First-principles data

GeSc<sub>2</sub>S<sub>2</sub>Te<sub>2</sub> in #160 by rVV10 → cell volume (hexagonal axes) 551.8 Å³, number of atoms in the cell 21, volume per atom 26.28 Å³
SrInCrO<sub>4</sub> in #107 by r²SCAN (remark: not the ground state) → conventional cell volume 173.5 Å³, number of atoms in the cell 14
SnSi<sub>7</sub> in #25 by HSE → volume of the conventional unit cell 172.6 Å³, number of formula units Z 1
TiP2 in P4/nmm by r²SCAN → unit cell volume (6 atoms) 85.68 Å³
SrPdF<sub>6</sub> in #148 by SevenNet-l3i5 (machine-learned potential) → volume of the unit cell (hexagonal axes, 24 atoms) 384.4 Å³, volume per atom 16.02 Å³
inverse Heusler Fe<sub>2</sub>CoGa by r2SCAN+D4 → unit-cell volume 186.1 Å³, number of formula units Z 4
SnCuO<sub>2</sub> in #99 by PBE+D3(BJ) → unit-cell volume (Z = 1) 60.45 Å³, volume per atom 15.11 Å³
SiAsH in #160 by r2SCAN+D3(BJ) → unit cell volume (hexagonal axes) 172.3 Å³, number of atoms in the cell 9
Br<sub>2</sub>Cl<sub>4</sub>Rb<sub>2</sub>Ru in I4/mmm by GGA-PBEsol → unit cell volume 499.7 Å³, number of formula units Z 2
Ga<sub>2</sub>AlAsSb<sub>2</sub> in #156 by DFT-LDA → conventional cell volume (Z = 1) 157.5 Å³, volume per atom 26.25 Å³
In<sub>3</sub>As<sub>2</sub>Sb in #156 by PET-OMat-S (machine-learned potential) → cell volume V (12 atoms) 382.9 Å³
cubic perovskite barium lithium fluoride by SCAN → conventional cell volume 62.96 Å³, number of formula units Z 1
Sr<sub>3</sub>In<sub>2</sub>O<sub>5</sub>Cl<sub>2</sub> in #36 by r2SCAN+rVV10 → cell volume V 824.6 Å³, number of atoms in the cell 48, volume per atom 17.18 Å³
Ru<sub>2</sub>CuAl<sub>3</sub> in #123 by GGA-PBEsol → volume of the conventional unit cell (6 atoms) 78.71 Å³, volume per atom 13.12 Å³
Cu2CaGeTe4 in Ama2 by GGA-PBEsol → conventional cell volume 845.9 Å³, number of atoms in the cell 32
Sr<sub>23</sub>HgZr<sub>4</sub>O<sub>32</sub> in #38 by PBE0 → unit cell volume (120 atoms) 2086 Å³
TiW<sub>2</sub>Re in #225 by GGA-PBE → unit cell volume (Z = 4) 249.6 Å³
inverse Heusler Fe<sub>2</sub>CoSi in #216 by PET-OMat-S (machine-learned potential) → volume of the conventional unit cell 176.7 Å³, number of formula units Z 4, volume per atom 11.04 Å³
MoAs<sub>23</sub>Te<sub>12</sub>Se<sub>24</sub> in #6 by vdW-DF-cx → unit cell volume 1480 Å³, number of formula units Z 1
Fr2ScAgCl6 in Fm-3m by r²SCAN → unit cell volume (40 atoms) 1166 Å³
Mo<sub>5</sub>B<sub>3</sub> in #140 by r²SCAN → volume of the unit cell (Z = 4) 375.7 Å³
δ′-niobium(III) nitride by GGA-PBE → unit cell volume 42.93 Å³, number of atoms in the cell 4
TaNbO5 in Cm by r²SCAN (remark: doubtful: it relaxed to a cell whose proportions differ from the given one's by over 8%) → volume of the unit cell (14 atoms) 242.3 Å³
SrCuGaN<sub>2</sub> in #156 by r²SCAN → volume of the unit cell 66.75 Å³, number of atoms in the cell 5